First-principles data

HSE06 with spin–orbit coupling predicts that electrons in ZnAs (Pbca) has a peak thermoelectric power factor per relaxation time at 300 K of 13 ×10¹⁰ W/(m K² s), a peak thermoelectric power factor per relaxation time at 600 K of 37 ×10¹⁰ W/(m K² s) and a peak thermoelectric power factor per relaxation time at 900 K of 66 ×10¹⁰ W/(m K² s). HSE06 with spin–orbit coupling gives n-type carriers in NaCdAs (Pnma, No. 62) a peak thermoelectric power factor per relaxation time at 300 K of 0.54 ×10¹⁰ W/(m K² s), a peak thermoelectric power factor per relaxation time at 600 K of 1.7 ×10¹⁰ W/(m K² s) and a peak thermoelectric power factor per relaxation time at 900 K of 4.1 ×10¹⁰ W/(m K² s). HSE06 with spin–orbit coupling gives holes in PtSe4 (P21/c) a peak thermoelectric power factor per relaxation time at 300 K of 4.1 ×10¹⁰ W/(m K² s), a peak thermoelectric power factor per relaxation time at 600 K of 12 ×10¹⁰ W/(m K² s) and a peak thermoelectric power factor per relaxation time at 900 K of 21 ×10¹⁰ W/(m K² s). r2SCAN with spin–orbit coupling predicts that holes in BaAu2S2 (I41/amd) has a peak thermoelectric power factor per relaxation time at 300 K of 16 ×10¹⁰ W/(m K² s), a peak thermoelectric power factor per relaxation time at 600 K of 31 ×10¹⁰ W/(m K² s) and a peak thermoelectric power factor per relaxation time at 900 K of 43 ×10¹⁰ W/(m K² s). r2SCAN with spin–orbit coupling predicts that n-type carriers in ordered Sn$_{0.125}$Ge$_{0.875}$Te (R3m, No. 160) (remark: The undoped crystal's own electrons and holes change the coefficient by 10 μV/K or more up to 10¹⁹ per cm³ at 600 K and up to 10¹⁹ at 900 K, and the second set's often at heavier doping and lower temperature too. Those values, of which some even have their sign reversed, hang on the gap, and on giving electrons and holes the same relaxation time. r2SCAN usually makes a gap too narrow. HSE06 gives these bands a gap of 0.53 eV) has a maximum power factor divided by relaxation time at 300 K with a Seebeck coefficient magnitude of at least 100 μV/K of 7.9 ×10¹⁰ W/(m K² s). r2SCAN with spin–orbit coupling predicts that holes in Ca$_4$Te$_2$SeS (P2/m, No. 10) has a maximum power factor divided by relaxation time at 600 K with a Seebeck coefficient magnitude of at least 100 μV/K of 8.2 ×10¹⁰ W/(m K² s). r2SCAN with spin–orbit coupling gives n-type carriers in CaMg$_2$(SO$_4$)$_3$ (P6$_3$/m, No. 176) a peak thermoelectric power factor per relaxation time at 300 K of 3.3 ×10¹⁰ W/(m K² s), a peak thermoelectric power factor per relaxation time at 600 K of 8.5 ×10¹⁰ W/(m K² s) and a peak thermoelectric power factor per relaxation time at 900 K of 13 ×10¹⁰ W/(m K² s). r2SCAN with spin–orbit coupling gives n-type carriers in YNbPt$_2$Sn$_2$ (Pmn2$_1$, No. 31) (remark: The undoped crystal's own electrons and holes change the coefficient by 10 μV/K or more up to 10¹⁸ per cm³ at 600 K and up to 10¹⁹ at 900 K, and the second set's often at heavier doping and lower temperature too. Those values hang on the gap, and on giving electrons and holes the same relaxation time. HSE06 gives these bands a gap of 0.93 eV) a peak thermoelectric power factor per relaxation time at 300 K of 7.9 ×10¹⁰ W/(m K² s), a peak thermoelectric power factor per relaxation time at 600 K of 20 ×10¹⁰ W/(m K² s) and a peak thermoelectric power factor per relaxation time at 900 K of 32 ×10¹⁰ W/(m K² s). HSE06 with spin–orbit coupling predicts that holes in ordered Mg$_{0.25}$Zn$_{0.75}$S (Pm, No. 6) has a peak thermoelectric power factor per relaxation time at 300 K of 11 ×10¹⁰ W/(m K² s), a peak thermoelectric power factor per relaxation time at 600 K of 34 ×10¹⁰ W/(m K² s) and a peak thermoelectric power factor per relaxation time at 900 K of 57 ×10¹⁰ W/(m K² s). r2SCAN with spin–orbit coupling gives n-type carriers in Cu$_2$HgSnS$_4$ (I-42m, No. 121) (remark: The undoped crystal's own electrons and holes change the coefficient by 10 μV/K or more up to 10¹⁸ per cm³ at 300 K, up to 10¹⁹ at 600 K and up to 10¹⁹ at 900 K, and the second set's often at heavier doping and lower temperature too. Those values hang on the gap, and on giving electrons and holes the same relaxation time. r2SCAN usually makes a gap too narrow. HSE06 gives these bands a gap of 0.70 eV) a peak thermoelectric power factor per relaxation time at 300 K of 0.84 ×10¹⁰ W/(m K² s), a peak thermoelectric power factor per relaxation time at 600 K of 4.7 ×10¹⁰ W/(m K² s) and a peak thermoelectric power factor per relaxation time at 900 K of 12 ×10¹⁰ W/(m K² s). r2SCAN with spin–orbit coupling gives n-type carriers in MgCd$_2$O$_3$ (Cmc2$_1$, No. 36) a peak thermoelectric power factor per relaxation time at 300 K of 1.9 ×10¹⁰ W/(m K² s), a peak thermoelectric power factor per relaxation time at 600 K of 5.4 ×10¹⁰ W/(m K² s) and a peak thermoelectric power factor per relaxation time at 900 K of 9.7 ×10¹⁰ W/(m K² s). r2SCAN with spin–orbit coupling predicts that holes in Cu3VSeS3 (R3m) (remark: The undoped crystal's own electrons and holes change the coefficient by 10 μV/K or more up to 10¹⁸ per cm³ at 900 K, and the second set's often at heavier doping and lower temperature too. Those values hang on the gap, and on giving electrons and holes the same relaxation time. r2SCAN usually makes a gap too narrow. HSE06 gives these bands a gap of 1.88 eV) has a peak thermoelectric power factor per relaxation time at 300 K of 15 ×10¹⁰ W/(m K² s), a peak thermoelectric power factor per relaxation time at 600 K of 40 ×10¹⁰ W/(m K² s) and a peak thermoelectric power factor per relaxation time at 900 K of 58 ×10¹⁰ W/(m K² s). r2SCAN with spin–orbit coupling gives holes in thorium nitride bromide (ThNBr) (P4/nmm, No. 129) a peak thermoelectric power factor per relaxation time at 300 K of 34 ×10¹⁰ W/(m K² s), a peak thermoelectric power factor per relaxation time at 600 K of 64 ×10¹⁰ W/(m K² s) and a peak thermoelectric power factor per relaxation time at 900 K of 78 ×10¹⁰ W/(m K² s). HSE06 with spin–orbit coupling gives n-type carriers in langasite-type STGS a peak thermoelectric power factor per relaxation time at 300 K of 3.5 ×10¹⁰ W/(m K² s), a peak thermoelectric power factor per relaxation time at 600 K of 11 ×10¹⁰ W/(m K² s) and a peak thermoelectric power factor per relaxation time at 900 K of 17 ×10¹⁰ W/(m K² s). r2SCAN with spin–orbit coupling gives n-type carriers in Nd$_4$O$_4$Se$_3$ (Amm2, No. 38) a peak thermoelectric power factor per relaxation time at 300 K of 17 ×10¹⁰ W/(m K² s), a peak thermoelectric power factor per relaxation time at 600 K of 47 ×10¹⁰ W/(m K² s) and a peak thermoelectric power factor per relaxation time at 900 K of 76 ×10¹⁰ W/(m K² s). HSE06 with spin–orbit coupling predicts that n-type carriers in BaAg$_2$TiS$_4$ (I222, No. 23) has a peak thermoelectric power factor per relaxation time at 300 K of 5.6 ×10¹⁰ W/(m K² s), a peak thermoelectric power factor per relaxation time at 600 K of 18 ×10¹⁰ W/(m K² s) and a peak thermoelectric power factor per relaxation time at 900 K of 28 ×10¹⁰ W/(m K² s).